Simulation summary

We ran DFT-r2SCAN on a neutral copper vacancy defect (VCu) (site 1 of 3) in Cu3 Pd4 Pt1 (Pmma) (32-atom cell) and found that its average DOS within approximately ±0.4 eV of the Fermi level is 0.919 states/eV per atom.
We ran DFT-r2SCAN on Ba3 C1 Ca1 N4 (Pnma) and found that its volume is 20.7 Å³ per atom.
When cubic perovskite SrTiO3 is calculated with DFT-HSE06, the computed VBM–CBM gap is 3.36 eV. As measured, SrTiO3 (Pm-3m) has a band gap of 3.25 eV (perovskite, indirect).
We ran DFT-PBEsol on the (0001) surface of Ir3 Rh1 (P63/mmc) (11.0 Å film) and found that its electron work function is 5.64 eV.
When Hf2ZrCo3Ni3Ga3 (Imm2) is calculated with DFT-r2SCAN (remark: doubtful), the formation energy from the elements is -0.52 eV/atom.
When O6 Pd1 Sr1 Te1 (P-31c) is calculated with DFT-HSE06, the computed minimum direct energy gap is 3.58 eV.
We ran DFT-r2SCAN on Sn-119 Mossbauer data on Rh4 Sn1 Y1 (F-43m) and found that its isomer shift at Sn nuclei (CaSnO3 or SnO2 standard) is 1.91 mm/s and its nuclear quadrupole splitting of Sn is 0.00 mm/s.
We ran DFT-r2SCAN on Mg4ZnIn4 (I4/mmm) and found that its G-modulus is 7.9 GPa, its modulus of elasticity is 22.4 GPa, its Poisson's ratio ν is 0.42, its calculated density is 5.19 g/cc, its hydrostatic bulk modulus is 47.6 GPa and its elastic anisotropy index Aᵁ is 3.6.